Simulation summary

crystal & symmetry & functional & remark & K/G & longitudinal sound velocity v$_{L}$ [km/s] & v$_{t}$ [km/s] & v$_{m}$ [km/s] & T$_{D}$ [K] & minimum lattice thermal conductivity κ$_{min}$ [W m-1 K-1] \\
\hline
YMnAl$_{3}$ & Pnma, orthorhombic & r2SCAN & metallic, and in good metals electrons carry most of the heat & 1.43 & 6.13 & 3.69 & 4.08 & 457 & 1.1 \\
antiperovskite Sr$_{3}$SnO & Pm$\bar{3}$m, cubic & r2SCAN+rVV10 & - & 1.22 & 4.65 & 2.91 & 3.20 & 318 & 0.65 \\
cubic antiperovskite Sr$_{3}$SiO & Pm$\bar{3}$m, cubic & r2SCAN+rVV10 & - & 1.25 & 5.27 & 3.28 & 3.62 & 367 & 0.77 \\
YAu$_{4}$Zn$_{3}$ & R$\bar{3}$m, rhombohedral & r2SCAN & metallic, and in good metals electrons carry most of the heat & 3.90 & 3.45 & 1.51 & 1.70 & 193 & 0.52 \\
CuGeF$_{6}$ & P2$_{1}$/c, monoclinic & r2SCAN & - & 1.62 & 4.46 & 2.59 & 2.88 & 381 & 1.1 \\
ThGeTe & I4/mmm, tetragonal & r2SCAN+rVV10 & metallic, and in good metals electrons carry most of the heat & 1.68 & 4.09 & 2.36 & 2.62 & 259 & 0.54 \\
CaMg2ZnF8 & Cmmm & r2SCAN & - & 2.46 & 6.57 & 3.37 & 3.78 & 489 & 1.4 \\
BaCu$_{2}$Zn$_{2}$ & C2/c, monoclinic & r2SCAN & metallic, and in good metals electrons carry most of the heat & 4.11 & 3.23 & 1.38 & 1.57 & 168 & 0.44 \\
TiTa4Mo & C2/m & r2SCAN & metallic, and in good metals electrons carry most of the heat & 2.95 & 4.51 & 2.18 & 2.45 & 282 & 0.74 \\
YbPtZn & Pnma & r2SCAN & metallic, and in good metals electrons carry most of the heat & 3.13 & 3.38 & 1.60 & 1.80 & 201 & 0.51 \\
TiNbS4 & P2/m & r2SCAN+rVV10 & metallic, and in good metals electrons carry most of the heat & 1.85 & 4.51 & 2.53 & 2.81 & 309 & 0.73 \\
Ti$_{2}$VNiIr$_{2}$Al$_{2}$ & P$\bar{4}$m2, tetragonal & r2SCAN & - & 1.88 & 5.97 & 3.33 & 3.71 & 458 & 1.2 \\
BaCa$_{2}$YPd & P4/mmm, tetragonal & r2SCAN & metallic, and in good metals electrons carry most of the heat & 1.93 & 3.70 & 2.05 & 2.28 & 203 & 0.39 \\
Mg$_{6}$ZnSn & P4/mmm, tetragonal & r2SCAN & metallic, and in good metals electrons carry most of the heat & 1.94 & 4.92 & 2.72 & 3.03 & 327 & 0.76 \\
YSc2Ni & Pnma & r2SCAN & metallic, and in good metals electrons carry most of the heat & 2.45 & 4.73 & 2.43 & 2.72 & 287 & 0.67 \\
sodium dizirconium tris(phosphate) & R$\bar{3}$c, rhombohedral & r2SCAN & - & 1.89 & 7.12 & 3.97 & 4.42 & 542 & 1.4 \\
Ta$_{4}$Nb$_{5}$V & P4/mmm, tetragonal & r2SCAN & metallic, and in good metals electrons carry most of the heat & 3.93 & 4.49 & 1.96 & 2.21 & 253 & 0.69 \\
BaRh$_{6}$Ge$_{4}$ & P$\bar{6}$m2, hexagonal & r2SCAN & metallic, and in good metals electrons carry most of the heat & 2.28 & 5.24 & 2.76 & 3.08 & 363 & 0.94 \\
FePtInO$_{6}$ & P4$_{2}$nm, tetragonal & r2SCAN+U & - & 2.96 & 5.96 & 2.88 & 3.23 & 427 & 1.3 \\
Ba$_{2}$(NO$_{3}$)(OH)$_{3}$ & P$\bar{6}$2m, hexagonal & r2SCAN & - & 3.12 & 4.16 & 1.97 & 2.22 & 279 & 0.81 \\
Cu2RuSc & P4/mmm, #123 & r2SCAN & metallic, and in good metals electrons carry most of the heat & 2.90 & 5.18 & 2.52 & 2.83 & 350 & 0.98 \\
La$_{2}$ScPt$_{4}$Al$_{3}$ & P$\bar{4}$m2, tetragonal & r2SCAN & metallic, and in good metals electrons carry most of the heat & 5.21 & 3.85 & 1.50 & 1.70 & 186 & 0.51 \\
Na$_{5}$LaMo$_{4}$O$_{16}$ & I4$_{1}$/a, tetragonal & r2SCAN & - & 2.44 & 4.54 & 2.34 & 2.62 & 317 & 0.85 \\
ZnTiAs2O6 & Cm & r2SCAN & - & 2.69 & 4.98 & 2.48 & 2.78 & 347 & 0.97 \\
CaPdP & Pmc2$_{1}$, orthorhombic & r2SCAN & - & 1.99 & 5.48 & 3.00 & 3.35 & 369 & 0.87 \\
RhPdSn & P6$_{3}$/mmc, hexagonal & r2SCAN & metallic, and in good metals electrons carry most of the heat & 5.24 & 4.44 & 1.73 & 1.96 & 231 & 0.69 \\
Ba$_{2}$BiV$_{3}$O$_{11}$ & P2$_{1}$/c, monoclinic & r2SCAN & - & 2.63 & 4.30 & 2.16 & 2.42 & 289 & 0.77 \\
LaNi$_{3}$PtB & P6/mmm, hexagonal & r2SCAN & metallic, and in good metals electrons carry most of the heat & 2.46 & 4.97 & 2.55 & 2.86 & 355 & 0.97 \\
Mg$_{3}$Pt$_{2}$Cu & Cmmm, orthorhombic & r2SCAN & metallic, and in good metals electrons carry most of the heat & 3.66 & 4.01 & 1.80 & 2.02 & 242 & 0.68 \\
Hf$_{3}$Zr$_{2}$N$_{4}$ & C2/m, monoclinic & r2SCAN & metallic, and in good metals electrons carry most of the heat & 1.83 & 6.01 & 3.38 & 3.77 & 475 & 1.3 \\
YCuAl$_{2}$ & R$\bar{3}$m, rhombohedral & r2SCAN & metallic, and in good metals electrons carry most of the heat & 1.56 & 6.08 & 3.57 & 3.96 & 451 & 1.1 \\
Sc$_{4}$MgRh$_{2}$Pd & R$\bar{3}$m, rhombohedral & r2SCAN & metallic, and in good metals electrons carry most of the heat & 2.86 & 5.21 & 2.54 & 2.86 & 324 & 0.83 \\